Simulation summary

| Compound | Space group | Functional | Result | expt. |
|---|---|---|---|---|
| AuCl₄Mn | #15 | r2SCAN+U+rVV10 shifted to the HSE06 gap | refractive index at long wavelengths 2.76; electronic permittivity 7.62; refractive index at 589 nm 1.53; birefringence at long wavelengths 0.666; birefringence at 589 nm 1.229; onset of direct absorption at 1 per μm 0.96 eV | - |
| piemontite (Al₂Ca₂HMnO₁₃Si₃) | - | r2SCAN+U shifted to the HSE06 gap | refractive index at long wavelengths 1.72; electronic permittivity 2.97; refractive index at 589 nm 1.74; birefringence at long wavelengths 0.064; birefringence at 589 nm 0.076; Abbe number 43 | - |
| Bi₃F₁₇Sr₄ | #1 | r2SCAN shifted to the HSE06 gap + SOC | refractive index at long wavelengths 1.69; electronic permittivity 2.86; refractive index at 589 nm 1.72; birefringence at long wavelengths 0.004; birefringence at 589 nm 0.005; Abbe number 40 | - |
| C₁₅H₁₁NO₄ | #2 | r2SCAN+rVV10 shifted to the HSE06 gap | refractive index at long wavelengths 1.81; electronic permittivity 3.28; refractive index at 589 nm 1.86; birefringence at long wavelengths 0.321; birefringence at 589 nm 0.361; Abbe number 21 | - |
| Br₂C₄Cs₂N₄Pt | #15 | r2SCAN shifted to the HSE06 gap | refractive index at long wavelengths 1.77; electronic permittivity 3.15; refractive index at 589 nm 1.82; birefringence at long wavelengths 0.118; birefringence at 589 nm 0.160; Abbe number 21 | - |
| NaSb(PO4)2 | C2/m | r2SCAN shifted to the HSE06 gap | refractive index at long wavelengths 1.64; electronic permittivity 2.69; refractive index at 589 nm 1.66; birefringence at long wavelengths 0.058; birefringence at 589 nm 0.065; Abbe number 51 | - |
| C₁₄H₁₂ClNO₂ | #2 | r2SCAN+rVV10 shifted to the HSE06 gap | refractive index at long wavelengths 1.84; electronic permittivity 3.37; refractive index at 589 nm 1.92; birefringence at long wavelengths 0.450; birefringence at 589 nm 0.548; Abbe number 12 | - |
| Cr₂Cs₃O₈Rb | #164 | r2SCAN shifted to the HSE06 gap | refractive index at long wavelengths 1.81; electronic permittivity 3.27; refractive index at 589 nm 1.86; birefringence at long wavelengths 0.026; birefringence at 589 nm 0.028; Abbe number 23 | - |
| K2Ac2RhO7 | R-3c | r2SCAN shifted to the HSE06 gap | refractive index at long wavelengths 2.59; electronic permittivity 6.72; refractive index at 589 nm 2.73; birefringence at long wavelengths 0.175; birefringence at 589 nm 0.644; onset of direct absorption at 1 per μm 1.30 eV | - |
| Cl₂F₂InNa | #13 | r2SCAN shifted to the HSE06 gap | refractive index at long wavelengths 1.65; electronic permittivity 2.74; refractive index at 589 nm 1.68; birefringence at long wavelengths 0.062; birefringence at 589 nm 0.067; Abbe number 41 | - |
| KP₂S₇Sm | #14 | r2SCAN shifted to the HSE06 gap | refractive index at long wavelengths 2.21; electronic permittivity 4.89; refractive index at 589 nm 2.30; birefringence at long wavelengths 0.104; birefringence at 589 nm 0.132; Abbe number 18 | - |
| O₃PtZn | #148 | r2SCAN shifted to the HSE06 gap | refractive index at long wavelengths 2.46; electronic permittivity 6.07; refractive index at 589 nm 2.59; birefringence at long wavelengths 0.108; birefringence at 589 nm 0.112; Abbe number 15 | - |
| Fe₂I₈Pd | #12 | r2SCAN+U+rVV10 shifted to the HSE06 gap | refractive index at long wavelengths 2.45; electronic permittivity 5.98; refractive index at 589 nm 3.30; birefringence at long wavelengths 0.271; birefringence at 589 nm 0.595; onset of direct absorption at 1 per μm 1.91 eV | - |
| O₂₄P₆SnW₃ | #1 | r2SCAN+U shifted to the HSE06 gap | refractive index at long wavelengths 1.87; electronic permittivity 3.48; refractive index at 589 nm 1.75; birefringence at long wavelengths 0.063; birefringence at 589 nm 0.126; onset of direct absorption at 1 per μm 1.27 eV | - |
| C₁₄H₁₃NO | #7 | r2SCAN+rVV10 shifted to the HSE06 gap | refractive index at long wavelengths 1.95; electronic permittivity 3.82; refractive index at 589 nm 2.12; birefringence at long wavelengths 0.734; birefringence at 589 nm 1.033; onset of direct absorption at 1 per μm 3.14 eV | - |
| C₈H₉CoNO₆ | #2 | r2SCAN+rVV10 shifted to the HSE06 gap | refractive index at long wavelengths 1.72; electronic permittivity 2.95; refractive index at 589 nm 1.75; birefringence at long wavelengths 0.309; birefringence at 589 nm 0.341; Abbe number 29 | - |
| C₁₂H₈N₆O₂S₂ | #2 | r2SCAN+rVV10 shifted to the HSE06 gap | refractive index at long wavelengths 2.07; electronic permittivity 4.29; refractive index at 589 nm 2.15; birefringence at long wavelengths 0.647; birefringence at 589 nm 1.131; onset of direct absorption at 1 per μm 1.45 eV | - |
| Al₂Ca₂MnO₁₃Si₃ | #11 | r2SCAN+U shifted to the HSE06 gap | refractive index at long wavelengths 1.81; electronic permittivity 3.29; refractive index at 589 nm 1.86; birefringence at long wavelengths 0.043; birefringence at 589 nm 0.067; onset of direct absorption at 1 per μm 1.50 eV | - |
| RbInUBr6 | P-31c | r2SCAN+U shifted to the HSE06 gap | refractive index at long wavelengths 1.80; electronic permittivity 3.23; refractive index at 589 nm 1.87; birefringence at long wavelengths 0.069; birefringence at 589 nm 0.101; onset of direct absorption at 1 per μm 2.56 eV | - |
| CaCl₆CrCs | #149 | r2SCAN+U+rVV10 shifted to the HSE06 gap | refractive index at long wavelengths 1.66; electronic permittivity 2.75; refractive index at 589 nm 1.69; birefringence at long wavelengths 0.006; birefringence at 589 nm 0.007; Abbe number 31 | - |
| Po₃RaSr₂ | #164 | r2SCAN+rVV10 shifted to the HSE06 gap | refractive index at long wavelengths 2.52; electronic permittivity 6.36; refractive index at 589 nm 2.86; birefringence at long wavelengths 0.015; birefringence at 589 nm 0.044; onset of direct absorption at 1 per μm 2.31 eV | - |
| La4Al6O15 | C2/c | r2SCAN shifted to the HSE06 gap | refractive index at long wavelengths 1.80; electronic permittivity 3.23; refractive index at 589 nm 1.82; birefringence at long wavelengths 0.016; birefringence at 589 nm 0.016; Abbe number 49 | - |
| CuEr₃S₇Sn | #173 | r2SCAN shifted to the HSE06 gap | refractive index at long wavelengths 2.61; electronic permittivity 6.79; refractive index at 589 nm 2.78; birefringence at long wavelengths 0.006; birefringence at 589 nm 0.019; onset of direct absorption at 1 per μm 2.73 eV | - |
| C₁₀H₁₃Cl₃N₄Ni | #9 | r2SCAN+rVV10 shifted to the HSE06 gap | refractive index at long wavelengths 1.75; electronic permittivity 3.05; refractive index at 589 nm 1.79; birefringence at long wavelengths 0.281; birefringence at 589 nm 0.307; Abbe number 26 | - |
| La8O8Te3Se | P4/mmm | r2SCAN shifted to the HSE06 gap | refractive index at long wavelengths 2.43; electronic permittivity 5.89; refractive index at 589 nm 2.59; birefringence at long wavelengths 0.134; birefringence at 589 nm 0.200; Abbe number 10 | - |
| GeLiNbOs | #216 | r2SCAN shifted to the HSE06 gap | refractive index at long wavelengths 4.46; electronic permittivity 19.9; refractive index at 589 nm 7.59; onset of direct absorption at 1 per μm 2.04 eV; calculated onset above band gap 1.15 eV; onset of direct absorption at 10 per μm 2.06 eV | - |
| Pb2SnAs2S6 | P-3 | r2SCAN shifted to the HSE06 gap + SOC | refractive index at long wavelengths 3.23; electronic permittivity 10.4; refractive index at 589 nm 3.24; birefringence at long wavelengths 0.067; birefringence at 589 nm 0.181; onset of direct absorption at 1 per μm 1.48 eV | - |
| BeSeO4·4H2O | Cmce | r2SCAN+rVV10 shifted to the HSE06 gap | refractive index at long wavelengths 1.51; electronic permittivity 2.29; refractive index at 589 nm 1.52; birefringence at long wavelengths 0.027; birefringence at 589 nm 0.027; Abbe number 66 | BeSeO4(H2O)4 (orthorhombic): refractive index = 1.4664 (single crystal, at 589 nm, least principal value) |
| BiS₃Sb | #62 | r2SCAN+rVV10 shifted to the HSE06 gap | refractive index at long wavelengths 3.41; electronic permittivity 11.7; refractive index at 589 nm 4.19; birefringence at long wavelengths 0.375; birefringence at 589 nm 0.556; onset of direct absorption at 1 per μm 1.94 eV | - |
| CsKPuCl6 | P-31c | r2SCAN+rVV10 shifted to the HSE06 gap | refractive index at long wavelengths 1.62; electronic permittivity 2.62; refractive index at 589 nm 1.65; birefringence at long wavelengths 0.036; birefringence at 589 nm 0.043; Abbe number 28 | - |
| Au₄CsRb₃ | #166 | r2SCAN shifted to the HSE06 gap | refractive index at long wavelengths 2.51; electronic permittivity 6.28; refractive index at 589 nm 3.27; birefringence at long wavelengths 0.002; birefringence at 589 nm 0.002; onset of direct absorption at 1 per μm 1.82 eV | - |
| Eu₃I₈Sn | #166 | r2SCAN+rVV10 shifted to the HSE06 gap | refractive index at long wavelengths 2.04; electronic permittivity 4.17; refractive index at 589 nm 2.15; birefringence at long wavelengths 0.079; birefringence at 589 nm 0.111; onset of direct absorption at 1 per μm 2.75 eV | - |